Calculated properties

[HSE06] wurtzite AlN, carbon at the nitrogen position paired with zinc at the aluminum position: pairing energy for EF = Ev + Eg/2 (> 0 is attractive) = -0.55 eV, pairing energy for n-type limit, EF = Ec (> 0 is attractive) = -0.70 eV, pairing energy for neutral pair from neutral constituents (> 0 is attractive) = 1.13 eV
[r2SCAN] monoclinic HfO₂ in P2₁/c, calcium at the hafnium position paired with lutetium at the hafnium position (remark: the host may rearrange around Ca_Hf–Lu_Hf(-1); the host may rearrange around Ca_Hf(0)): pairing energy for Ca_Hf⁰ + Lu_Hf⁻¹ -> (Ca_Hf-Lu_Hf)⁻¹ (> 0 is attractive) = 0.43 eV